Computed values

Formula  Symmetry  Theory  Long-wavelength index of refraction  High-frequency dielectric constant ε∞  589 nm refractive index  Long-wavelength Δn  Birefringence at 589 nm  Constringence
NaTlFe2Cl8  C2/m  r²SCAN+U+rVV10 shifted to the HSE06 gap  1.81  3.28  1.88  0.066  0.077  13
SbOBr  C2/m  r²SCAN+rVV10 shifted to the HSE06 gap  2.20  4.85  2.32  0.362  0.474  13